DFT results

[r²SCAN + spin-orbit coupling] MgSb₄Te₇ (P-3m1), valence-band holes (remark: The undoped crystal's own electrons and holes change the coefficient by 10 μV/K or more up to 10¹⁸ per cm³ at 300 K, up to 10¹⁹ at 600 K and up to 10²⁰ at 900 K, and the second set's often at heavier doping and lower temperature too. Those values, of which some even have their sign reversed, hang on the gap, and on giving electrons and holes the same relaxation time. r2SCAN can close a real gap. HSE06 gives these bands a gap of 0.12 eV): absolute Seebeck coefficient S(T = 900 K) at doping level N = 1e+20 cm⁻³ = 154 μV/K